DFT results

| formula | space group | theory | remark | result |
|---|---|---|---|---|
| LuThPd2 | Amm2 | DFT (r2SCAN) | - | volume of the unit cell (Z = 2) 181.9 Å³ |
| AgKSe | P4/nmm | PET-MAD-S 1.6 (machine-learned potential) | - | unit-cell volume (6 atoms) 157.2 Å³ |
| Ni$_{5}$Ta | C2/m | DFT-PBEsol | - | volume of the conventional unit cell 136.7 Å³; number of formula units Z 2; volume per atom 11.39 Å³ |
| Rh$_{4}$MnTi$_{5}$ | P4/mmm | DFT (r2SCAN) | - | volume of the unit cell (Z = 1) 143.7 Å³ |
| In₂GaAlAs₄ | Amm2 | DFT-PBEsol | - | cell volume (16 atoms) 405.1 Å³ |
| PaNiGe | Pnma | DFT (r2SCAN) | - | unit cell volume (Z = 4) 213.4 Å³ |
| NbSe$_{5}$ | Cmcm | DFT (r2SCAN) | - | cell volume (24 atoms) 629.5 Å³ |
| Al2Ga2GeSb2Te | C2 | r2SCAN+D3(BJ) | - | unit-cell volume (16 atoms) 440.5 Å³; volume per atom 27.53 Å³ |
| WRe2Ni2Os | P21/m | DFT (r2SCAN) | - | unit cell volume 161.5 Å³; number of atoms in the cell 12 |
| sodium hexafluorobismuthate | R3̄ | DFT (LDA) | - | volume of the conventional unit cell (hexagonal axes, 24 atoms) 335.5 Å³ |
| Au$_{5}$Cr$_{3}$ | Cmmm | PET-OMat-S (machine-learned potential) | not the ground state | unit cell volume 274.6 Å³; number of atoms in the cell 16; volume per atom 17.16 Å³ |
| GaCuPtMg | F$\bar{4}$3m | MACE-MPA-0 (machine-learned potential) | - | conventional cell volume (16 atoms) 237.2 Å³ |
| Bi$_{2}$Na$_{2}$O$_{2}$SSe | Cm | DFT (r2SCAN) | - | conventional cell volume 935.7 Å³; number of atoms in the cell 48 |
| Sn$_{2}$AuSiAs$_{3}$ | P$\bar{1}$ | r2SCAN+rVV10 | - | conventional cell volume 340.3 Å³; number of atoms in the cell 14 |
| Ge$_{2}$SiP$_{4}$ | Pnma | r2SCAN+rVV10 | - | volume of the unit cell 593.6 Å³; number of formula units Z 4 |
| Sn$_{3}$Si$_{2}$C | Cm | hybrid DFT (HSE06) | - | volume of the conventional unit cell (12 atoms) 268.9 Å³ |
| Bi$_{2}$InTl | Pmma | DFT-PBEsol | - | volume of the unit cell (Z = 2) 234.0 Å³ |
| Ni$_{2}$V$_{3}$Si | Fd$\bar{3}$m | DFT (r2SCAN) | - | unit cell volume (Z = 16) 1194 Å³ |
| TlLiO$_{2}$ | I4$_{1}$/amd | r2SCAN+rVV10 | - | unit cell volume 188.0 Å³; number of formula units Z 4 |
| cubic lead(II) zirconate | - | optB88-vdW | - | unit cell volume 72.52 Å³; number of atoms in the cell 5 |
| Co$_{2}$WTa$_{3}$ | Fmm2 | OFR2 | - | cell volume 354.2 Å³; number of formula units Z 4 |
| GeSi7C2 | P1 | DFT-PBEsol | doubtful: it relaxed to a cell whose proportions differ from the given one's by over 8% | cell volume 159.6 Å³; number of atoms in the cell 10; volume per atom 15.96 Å³ |
| AlGaScN$_{3}$ | Imm2 | DFT (r2SCAN) | - | unit cell volume 117.4 Å³; number of formula units Z 2; volume per atom 9.787 Å³ |
| Sr2AuZn | P21/m | PET-MAD-S 1.6 (machine-learned potential) | - | cell volume (8 atoms) 241.4 Å³ |
| SnTiMg$_{2}$O$_{6}$ | R3 | DFT-PBE | - | unit cell volume (hexagonal axes) 339.1 Å³; number of formula units Z 3 |
| NiPd$_{2}$Ta | P4/mmm | DFT-PBEsol | - | cell volume V 56.33 Å³; number of atoms in the cell 4 |
| RuNb$_{5}$CN$_{5}$ | P3m1 | DFT-PBEsol | - | unit-cell volume (12 atoms) 127.9 Å³; volume per atom 10.66 Å³ |
| BiZn$_{2}$Ba$_{4}$Sb$_{3}$ | Cm | DFT-PBE | - | cell volume 745.6 Å³; number of atoms in the cell 20 |
| HfTi4N | C2/c | PET-MAD-S 1.6 (machine-learned potential) | - | cell volume V (24 atoms) 381.7 Å³ |
| Zn$_{3}$HgS$_{2}$Se$_{2}$ | Amm2 | MACE-MPA-0 (machine-learned potential) | - | unit cell volume 377.6 Å³; number of atoms in the cell 16; volume per atom 23.60 Å³ |
| Ga$_{5}$P$_{2}$As$_{3}$ | Imm2 | MACE-MPA-0 (machine-learned potential) | - | volume of the unit cell 449.4 Å³; number of formula units Z 2 |
| Cu$_{5}$W | P6$_{3}$22 | PET-OMat-S (machine-learned potential) | - | volume of the unit cell (12 atoms) 152.3 Å³; volume per atom 12.69 Å³ |